formula & symmetry & method & remark & result \\
\hline
La$_{2}$YScO$_{6}$ & P$\bar{6}$m2, #187 & PBEsol & - & conventional cell volume (10 atoms) 193.0 Å³; volume per atom 19.30 Å³ \\
Y2ZnIn & P4/mmm & PBEsol & - & conventional cell volume (4 atoms) 94.52 Å³; volume per atom 23.63 Å³ \\
CaSnO2 & Pmmn & SevenNet-0 (machine-learned potential) & - & conventional cell volume (Z = 2) 162.3 Å³ \\
Pr3NiTe & Cmcm & r2SCAN & - & conventional cell volume 629.2 Å³; number of formula units Z 4 \\
Al$_{3}$B$_{5}$As$_{8}$ & P3m1, #156 & PBE+D3(BJ) & - & conventional cell volume (16 atoms) 262.6 Å³; volume per atom 16.41 Å³ \\
WN & P6$_{3}$/mmc, #194 & rev-vdW-DF2 & - & conventional cell volume (8 atoms) 80.92 Å³ \\
HfTiGa4Al6 & I-42m & HSE06 & - & conventional cell volume 419.0 Å³; number of atoms in the cell 24 \\
CaCu$_{4}$Sb$_{2}$ & P4$_{2}$/mnm, #136 & PBEsol & - & conventional cell volume 245.0 Å³; number of formula units Z 2; volume per atom 17.50 Å³ \\
In$_{5}$P$_{3}$As$_{2}$ & I$\bar{4}$m2, #119 & PBEsol & - & conventional cell volume 529.5 Å³; number of atoms in the cell 20; volume per atom 26.48 Å³ \\
AgZn$_{2}$GaO$_{4}$ & I$\bar{4}$2m, #121 & SevenNet-0 (machine-learned potential) & - & conventional cell volume 211.3 Å³; number of atoms in the cell 16; volume per atom 13.21 Å³ \\
CrHf$_{7}$Zr$_{8}$O$_{32}$ & I$\bar{4}$2m, #121 & r2SCAN & - & conventional cell volume (96 atoms) 1059 Å³ \\
TiCuAuZn & F-43m & r2SCAN & - & conventional cell volume (Z = 4) 234.6 Å³; volume per atom 14.66 Å³ \\
Cs$_{2}$PbClI$_{3}$Br$_{2}$ & Fmm2, #42 & PBEsol & - & conventional cell volume (36 atoms) 1414 Å³; volume per atom 39.28 Å³ \\
Ir$_{5}$Ni & P4/mmm, #123 & OFR2 & - & conventional cell volume 81.25 Å³; number of atoms in the cell 6 \\
BaCd$_{2}$O$_{3}$ & Immm, #71 & r2SCAN & - & conventional cell volume 192.5 Å³; number of formula units Z 2; volume per atom 16.04 Å³ \\
ZrAu$_{8}$ & I4/mmm, #139 & MACE-MPA-0 (machine-learned potential) & - & conventional cell volume 331.5 Å³; number of formula units Z 2 \\
Ag2ZnAsSe2S2 & C2 & PBEsol & - & conventional cell volume (16 atoms) 370.7 Å³ \\
MnFeSn & Pnma, #62 & r2SCAN & doubtful & conventional cell volume (12 atoms) 193.1 Å³ \\
NbIr$_{2}$Al & Fm$\bar{3}$m, #225 & vdW-DF-C09 & - & conventional cell volume 242.9 Å³; number of atoms in the cell 16 \\
AgTaO$_{3}$ & Cmcm, #63 & r2SCAN+rVV10 & - & conventional cell volume (Z = 4) 337.8 Å³ \\
Sc2Ge2Se2S3 & P3m1 & LDA & - & conventional cell volume (9 atoms) 183.2 Å³ \\
Ca$_{2}$ScNbO$_{6}$ & R$\bar{3}$, #148 & SevenNet-l3i5 (machine-learned potential) & - & conventional cell volume (hexagonal axes) 384.0 Å³; number of formula units Z 3 \\
AuIn & P6$_{3}$/mmc, #194 & r2SCAN & - & conventional cell volume 89.54 Å³; number of formula units Z 2; volume per atom 22.38 Å³ \\
CaInGe & P-62m & PBEsol & - & conventional cell volume (9 atoms) 215.2 Å³ \\